Calculated properties

Q: What does r2SCAN+rVV10 with HSE06 band edges give for P-3m1 Mg3Nb6O11(0001) on P63/mmc MoSe2(0001)?
A: The valence offset (film less substrate) is 0.429 eV and the conduction offset (film less substrate) is 0.209 eV.

Q: What does r2SCAN+rVV10 with HSE06 band edges give for F-43m ZnS(100) on Cmc21 Ge2ON2(110)?
A: The valence offset (film less substrate) is 1.13 eV and the conduction offset (film less substrate) is 0.0723 eV.

Q: What does r2SCAN+rVV10 with HSE06 band edges give for a cubic Ca<sub>3</sub>BiN(110)/cubic silver oxide (110) heterostructure?
A: The valence offset (film less substrate) is 1.43 eV and the conduction offset (film less substrate) is 1.11 eV.

Task: estimate the r2SCAN+rVV10 with HSE06 band edges result for a cubic NbRuSb(110)/tetragonal barium orthostannate (001) heterostructure.
Answer: valence offset (film less substrate) 3.32 eV and conduction offset (film less substrate) -0.11 eV

Q: What does r2SCAN+rVV10 give for a tetragonal silver indium selenide (103)/tetragonal silver gallium selenide (103) heterostructure (remark: not checked against measurements)?
A: The valence offset (film less substrate) is 0.00 eV and the conduction offset (film less substrate) is -0.48 eV.

Q: What does r2SCAN+rVV10 with HSE06 band edges give for a hexagonal aluminum nitride (10-10)/hexagonal zinc oxide (10-10) heterostructure?
A: The valence offset (film less substrate) is 0.128 eV and the conduction offset (film less substrate) is 3.25 eV.
Measurements on the interface of AlN with ZnO find a valence band offset of 0.4 eV (in size, film, ZnO grown by plasma-enhanced MBE, XPS) and a conduction band offset of 3.29 eV (in size, XPS).

Q: What does r2SCAN+rVV10 with HSE06 band edges give for a tetragonal barium molybdate (001)/t-ZrO<sub>2</sub>(001) heterostructure?
A: The valence offset (film less substrate) is -0.303 eV and the conduction offset (film less substrate) is -0.470 eV.

Task: estimate the r2SCAN+rVV10 with HSE06 band edges result for an orthorhombic strontium stannate (010)/cubic strontium titanate (100) heterostructure.
Answer: valence offset (film less substrate) -0.495 eV and conduction offset (film less substrate) -0.257 eV

Q: What does r2SCAN+rVV10 with HSE06 band edges give for R-3c CaCO3(0001) on P63/mmc MoSe2(0001)?
A: The valence offset (film less substrate) is -1.64 eV and the conduction offset (film less substrate) is 4.10 eV.

Task: estimate the r2SCAN+rVV10 result for P-4m2 AlInP2(100) [zincblende (110)] on I-42d ZnSnAs2(110) (remark: not checked against measurements).
Answer: valence offset (film less substrate) -0.79 eV and conduction offset (film less substrate) 0.74 eV

Q: What does r2SCAN+rVV10 with HSE06 band edges give for Fm-3m BaO(100) on I4/mcm SrS2(112), fit 3?
A: The valence offset (film less substrate) is -1.59 eV and the conduction offset (film less substrate) is -0.735 eV.

Q: What does r2SCAN+rVV10 with HSE06 band edges give for a hexagonal magnesium telluride (10-10)/trigonal MgAl<sub>2</sub>C<sub>2</sub>(0001) heterostructure?
A: The valence offset (film less substrate) is -0.608 eV and the conduction offset (film less substrate) is -0.0207 eV.